Cu1 In1 Pt2 (space group Cmmm, orthorhombic) | PBEsol | unit-cell volume (Z = 2) 122.2 Å³ | volume per atom 15.27 Å³
Ag1 Au1 In1 Y3 (space group I4/mmm, tetragonal) | HSEsol | volume of the conventional unit cell (24 atoms) 572.1 Å³
Hf3ZrN4 (space group Pm-3m) | PBEsol | cell volume V 91.78 Å³ | number of formula units Z 1
Cr1 Li1 S2 (space group P-3m1, trigonal) | r2SCAN | unit cell volume (Z = 1) 63.00 Å³ | volume per atom 15.75 Å³
Ge4 Rh3 Sc4 (space group C2/m, monoclinic) | PBE | volume of the unit cell (Z = 2) 380.2 Å³ | volume per atom 17.28 Å³
Li2TiF6 (space group P-31m) | LDA | unit-cell volume 86.66 Å³ | number of atoms in the cell 9 | volume per atom 9.629 Å³
Bi2 Ir3 Ta3 (space group P21/c, monoclinic) | r2SCAN+rVV10 | volume of the conventional unit cell (64 atoms) 1312 Å³
TaGeP (space group P4/nmm) | PET-MAD-S 1.6 (machine-learned potential) | conventional cell volume (Z = 2) 95.47 Å³
Mg1 Mo2 O7 (space group R-3, rhombohedral) | r2SCAN | conventional cell volume (hexagonal axes) 569.7 Å³ | number of formula units Z 3
CsPt2Bi2 (space group P63/mmc) | r2SCAN | unit cell volume 299.2 Å³ | number of formula units Z 2
ordered Ga0.5Al0.5Sb0.25As0.75 (space group Cm, monoclinic) | PET-OMat-S (machine-learned potential) | conventional cell volume (16 atoms) 402.0 Å³
Cd1 O4 Sn1 Zn1 (space group Pmma, orthorhombic) | PBE | unit cell volume 188.0 Å³ | number of atoms in the cell 14